DFT results

| Compound | Space group | Functional | Result |
|---|---|---|---|
| RhAg8 intermetallic | #139 | r²SCAN | unscreened plasma energy of free electrons 5.69 eV; least unscreened plasma energy over polarisations 5.19 eV; plasmonic quality −ε1/ε2 at 633 nm 1.0; sunlight absorbed by an opaque piece 28 %; daylight through a 10 nm film 29 %; width of hyperbolic range 0.00 eV |
| SrAg6In2 intermetallic | #123 | r²SCAN | unscreened plasma energy of free electrons 5.60 eV; least unscreened plasma energy over polarisations 5.19 eV; lowest plasmon 7.42 eV; plasmonic quality −ε1/ε2 at 633 nm 1.4; sunlight absorbed by an opaque piece 24 %; daylight through a 10 nm film 37 % |
| CaAlSn | P63/mmc | r²SCAN | unscreened plasma energy of free electrons 1.84 eV; least unscreened plasma energy over polarisations 1.52 eV; lowest plasmon 12.96 eV; interband onset 0.44 eV; sunlight absorbed by an opaque piece 49 %; daylight through a 10 nm film 15 % |
| Fe3Rh2 intermetallic | #123 | r²SCAN | unscreened plasma energy of free electrons 4.96 eV; least unscreened plasma energy over polarisations 4.72 eV; lowest plasmon 8.70 eV; sunlight absorbed by an opaque piece 40 %; daylight through a 10 nm film 15 %; width of hyperbolic range 0.00 eV |
| Ta2Nb3Mo | Cmmm | r²SCAN | unscreened plasma energy of free electrons 6.83 eV; least unscreened plasma energy over polarisations 6.34 eV; lowest plasmon 11.65 eV; plasmonic quality −ε1/ε2 at 633 nm 0.06; sunlight absorbed by an opaque piece 32 %; daylight through a 10 nm film 21 % |
| SrCaPdAg intermetallic | #38 | r²SCAN | unscreened plasma energy of free electrons 4.15 eV; least unscreened plasma energy over polarisations 3.56 eV; lowest plasmon 6.09 eV; plasmonic quality −ε1/ε2 at 633 nm 0.61; sunlight absorbed by an opaque piece 42 %; daylight through a 10 nm film 40 % |
| Mg4TiRh5 intermetallic | #123 | r²SCAN | unscreened plasma energy of free electrons 5.18 eV; least unscreened plasma energy over polarisations 4.58 eV; lowest plasmon 14.58 eV; plasmonic quality −ε1/ε2 at 633 nm 0.21; sunlight absorbed by an opaque piece 38 %; daylight through a 10 nm film 30 % |
| YNiRh2Ga4 intermetallic | #166 | r²SCAN | unscreened plasma energy of free electrons 4.57 eV; least unscreened plasma energy over polarisations 2.75 eV; lowest plasmon 17.07 eV; plasmonic quality −ε1/ε2 at 633 nm 0.26; sunlight absorbed by an opaque piece 40 %; daylight through a 10 nm film 33 % |
| ScZrPd14 | P4/mmm | r²SCAN | unscreened plasma energy of free electrons 3.92 eV; least unscreened plasma energy over polarisations 3.60 eV; lowest plasmon 8.54 eV; sunlight absorbed by an opaque piece 37 %; daylight through a 10 nm film 17 %; width of hyperbolic range 0.00 eV |
| Ag4Zn2Al3 intermetallic | #12 | r²SCAN | unscreened plasma energy of free electrons 6.47 eV; least unscreened plasma energy over polarisations 6.24 eV; lowest plasmon 11.03 eV; plasmonic quality −ε1/ε2 at 633 nm 0.51; sunlight absorbed by an opaque piece 26 %; daylight through a 10 nm film 15 % |
| Sr2Ir3CuSb4 (strontium iridium copper antimonide) | #115 | r²SCAN | unscreened plasma energy of free electrons 4.13 eV; least unscreened plasma energy over polarisations 2.72 eV; lowest plasmon 14.78 eV; plasmonic quality −ε1/ε2 at 633 nm 0.44; sunlight absorbed by an opaque piece 44 %; daylight through a 10 nm film 46 % |
| TaRh3Zn2 intermetallic | #65 | r²SCAN | unscreened plasma energy of free electrons 2.73 eV; least unscreened plasma energy over polarisations 2.30 eV; lowest plasmon 14.19 eV; sunlight absorbed by an opaque piece 48 %; daylight through a 10 nm film 23 %; width of hyperbolic range 0.00 eV |
| Pd8GaAs2 (palladium gallium arsenide) | #71 | r²SCAN | unscreened plasma energy of free electrons 4.10 eV; least unscreened plasma energy over polarisations 3.74 eV; plasmonic quality −ε1/ε2 at 633 nm 0.14; sunlight absorbed by an opaque piece 39 %; daylight through a 10 nm film 22 %; width of hyperbolic range 0.00 eV |
| ScZnGa6 | Cmmm | r²SCAN | unscreened plasma energy of free electrons 6.44 eV; least unscreened plasma energy over polarisations 5.89 eV; lowest plasmon 14.00 eV; plasmonic quality −ε1/ε2 at 633 nm 0.86; sunlight absorbed by an opaque piece 21 %; daylight through a 10 nm film 11 % |
| SrCu7Zn5 intermetallic | #44 | r²SCAN | unscreened plasma energy of free electrons 5.66 eV; least unscreened plasma energy over polarisations 5.31 eV; lowest plasmon 11.87 eV; plasmonic quality −ε1/ε2 at 633 nm 1.5; sunlight absorbed by an opaque piece 24 %; daylight through a 10 nm film 33 % |
| BaCu2BSe4 | I-42m | r²SCAN | unscreened plasma energy of free electrons 2.11 eV; least unscreened plasma energy over polarisations 2.01 eV; lowest plasmon 14.46 eV; sunlight absorbed by an opaque piece 75 %; daylight through a 10 nm film 83 %; width of hyperbolic range 0.00 eV |